Computed values

| Compound | Space group | Case | Functional | Debye temperature from elastic constants [K] |
|---|---|---|---|---|
| HfSiC2 | P3m1 | - | PBEsol | 414.1 |
| NaLi2F3 | Immm | - | PET-MAD-S 1.6+D3(BJ) (machine-learned potential) | 605.1 |
| In2Al2P3As | Cmm2 | - | PBE+D3(BJ)-ATM | 350.2 |
| C2VZr | #123 | - | PBEsol | 793.2 |
| CHfNTi | #123 | - | PBEsol | 671.2 |
| Al4Co3Ni | #229 | - | MEAM (force field) | 474.2 |
| HfZrCSi | P4/mmm | - | PBEsol | 450.1 |
| InRbSe2 | #166 | - | PBEsol | 208.2 |
| LaZn | #221 | in the MgLa lattice | r2SCAN | 191.0 |
| ordered Ta0.5Nb0.5C | #123 | - | PBE | 630.3 |
| ordered Zn0.5Cd0.5Te | #115 | - | PBEsol | 187.4 |
| Al2NP | #115 | - | PBEsol | 625.7 |
| CuRu3 | #123 | - | PBEsol | 487.2 |
| TiWN | P3m1 | - | r2SCAN | 509.7 |
| TiRhNiAl | P4mm | - | PBEsol | 412.8 |
| Ga2InN3 | #156 | - | PBEsol | 500.1 |